DFT results

## La2IrAu3Ge4 in P4mm, tetragonal
DFT-r2SCAN results
EPC constant λ: 0.47
share of the total EPC constant due to the three lowest-frequency phonon branches: 22 %
superconducting critical temperature Tc: 0.51 K
superconducting critical temperature Tc (anisotropic calculation): 0.52 K
McMillan Tc: 0.61 K
Allen–Dynes Tc: 0.62 K

## TaMoC in P4/nmm, tetragonal
PBEsol+SOC results
EPC constant λ: 0.92
share of the total EPC constant due to the three lowest-frequency phonon branches: 43 %
superconducting critical temperature Tc: 12 K
superconducting critical temperature Tc (anisotropic calculation): 13 K
McMillan Tc: 13 K
Allen–Dynes Tc: 14 K